First-principles data

C24H38N6O4P2PdS4 in P-1 by r2SCAN+rVV10 => conventional cell volume 799.5 Å³, number of atoms in the cell 79
ZrVS4 in Pc, no. 7 by MACE-MPA-0 (machine-learned potential) => conventional cell volume 218.1 Å³, number of formula units Z 2
SrCaMgP2 in Cmc21, no. 36 by r2SCAN+rVV10 => conventional cell volume 491.6 Å³, number of formula units Z 4
CsCu12Se12 in Fmmm, no. 69 by r2SCAN+rVV10 => conventional cell volume (100 atoms) 2252 Å³
RhPtSi in F-43m, no. 216 by HSE06 => conventional cell volume 175.5 Å³, number of formula units Z 4, volume per atom 14.63 Å³
cubic Laves phase ScIr2 by revTPSS => conventional cell volume (24 atoms) 393.8 Å³
Mo3Cr in Immm by HISS => conventional cell volume 115.0 Å³, number of atoms in the cell 8, volume per atom 14.38 Å³
Pb4Cu4TeSSe4 in P-1, no. 2 by vdW-DF3-opt2 => conventional cell volume (14 atoms) 323.7 Å³
TiW2 in P-3m1 by PBEsol => conventional cell volume 46.81 Å³, number of formula units Z 1
HfGeO4 in F222, no. 22 by SevenNet-l3i5 (machine-learned potential) => conventional cell volume 303.5 Å³, number of atoms in the cell 24, volume per atom 12.65 Å³
CuAu-ordered InGaSb2 by PBE => conventional cell volume 132.2 Å³, number of atoms in the cell 4
ScSbSe2Te in R3m, no. 160 by PBE+D3(BJ) => conventional cell volume (hexagonal axes, 15 atoms) 398.8 Å³
PdCu4Ga2 in R-3m by PBEsol => conventional cell volume (hexagonal axes) 266.5 Å³, number of atoms in the cell 21
alpha-quartz SiO2 by SevenNet-0 (machine-learned potential) => conventional cell volume 120.3 Å³, number of formula units Z 3
NaMnCrTe2 in I-4m2, no. 119 by r2SCAN+rVV10 => conventional cell volume (10 atoms) 262.8 Å³
Sn2As2Te5 in P-3m1, no. 164 by r2SCAN+rVV10 => conventional cell volume (Z = 1) 266.3 Å³
C14N4Cl4F6 in P-1, no. 2 by r2SCAN+rVV10 => conventional cell volume (Z = 1) 368.8 Å³
Lu4Ag2LiCuS8 in Cm, no. 8 by RPBE => conventional cell volume (Z = 2) 727.3 Å³
NH4Ni(HCO2)3 in P63, no. 173 by r2SCAN+rVV10 => conventional cell volume 366.8 Å³, number of formula units Z 2
MnFe2N3 in I-4m2 by r2SCAN => conventional cell volume 130.1 Å³, number of formula units Z 2, volume per atom 10.84 Å³
Fe5Ga in P4/mmm, no. 123 by PET-OMat-S (machine-learned potential) => conventional cell volume 71.29 Å³, number of atoms in the cell 6
Y2NiSiO6 in I41/acd by r2SCAN+U => conventional cell volume (160 atoms) 1904 Å³, volume per atom 11.90 Å³
Ni2MnGa in Fm-3m, no. 225 by HSEsol => conventional cell volume (Z = 4) 194.6 Å³, volume per atom 12.16 Å³
Al6TcO12 in R-3 by HSE06 => conventional cell volume (hexagonal axes) 500.5 Å³, number of atoms in the cell 57, volume per atom 8.780 Å³